| Formula | Space group | System | Method | Remark | Result |
|---|---|---|---|---|---|
| Ti2PdNi3Al2 | P-4m2, No. 115 | - | r²SCAN | - | lowest zone-centre optic mode frequency (negative when imaginary) 65.45 cm⁻¹ |
| In2AlN3 | R3 | neutral Al vacancy (site 2 of 2), 24-atom cell | PBEsol+D3(BJ) | doubtful: the moment doesn't fit the electron count, so bands are partly filled on this k-mesh | net spin magnetic moment per cell 2.88 μ_B; highest spin magnetic moment among all atomic sites 0.652 μ_B |